DFT results

formula, symmetry, method, remark, result
Be2Ti2O5, C2/m, GGA-PBE, -, volume of the unit cell (18 atoms) 164.0 Å³
PtNi2Ge4, R-3m, MACE-MPA-0 (machine-learned potential), -, volume of the unit cell (hexagonal axes) 331.1 Å³; number of atoms in the cell 21
AsFe2SbO6, R3m, MACE-MPA-0 (machine-learned potential), not the ground state, "volume of the unit cell (hexagonal axes, Z = 3) 421.8 Å³"
WMoRu6, P-6m2, PET-OMat-S (machine-learned potential), -, volume of the unit cell 114.3 Å³; number of atoms in the cell 8
Be11Al2Si11P24, C2, LAK, -, volume of the unit cell (96 atoms) 1655 Å³
Y8CoAg2, C2/m, r2SCAN meta-GGA, -, volume of the unit cell (22 atoms) 590.4 Å³
CaZr2Co2, I4/mmm, PET-OMat-S (machine-learned potential), -, volume of the unit cell (10 atoms) 201.5 Å³; volume per atom 20.15 Å³
Ca7B2, P4/mmm, r2SCAN meta-GGA, -, volume of the unit cell 928.0 Å³; number of formula units Z 3